Calculated properties

hexagonal Ir3Co (#187) / r2SCAN meta-GGA / E_f 0.05 eV/atom
tetragonal Cu3Al (#123) / r2SCAN meta-GGA / E_f -0.19 eV/atom; vs lab value: Cu3Al (phase not stated): formation enthalpy = -16.8 kcal/mol, or -0.182 eV/atom (298 K)
tetragonal GaAuCu2 (#119) / r2SCAN meta-GGA / E_f -0.10 eV/atom
orthorhombic BiLiOS (#29) / r²SCAN+rVV10 / E_f -1.24 eV/atom
rhombohedral HfGe4SiN8 (#160) / GGA-PBEsol / E_f -0.39 eV/atom
C32H34N2O2S2 (P-1) / HSE06+D3(BJ) (remark: doubtful: it includes the strain energy of another functional's geometry) / E_f -0.13 eV/atom
orthorhombic ordered In0.5Al0.5Cl2 (#62) / r²SCAN+rVV10 / E_f -1.61 eV/atom
Na2Te (Fm-3m) / OFR2 / E_f -1.00 eV/atom; vs lab value: formation enthalpy = -349.4 kJ/mol (298 K)
monoclinic Al4BaSe7 (#7) / r2SCAN meta-GGA / E_f -1.29 eV/atom
monoclinic Ni8SiB2 (#12) / r2SCAN meta-GGA / E_f -0.27 eV/atom
trigonal BiAlO4 (#152) / GGA-PBEsol / E_f -1.51 eV/atom
Ca3Ni3Ga8 (Immm) / r2SCAN meta-GGA / E_f -0.47 eV/atom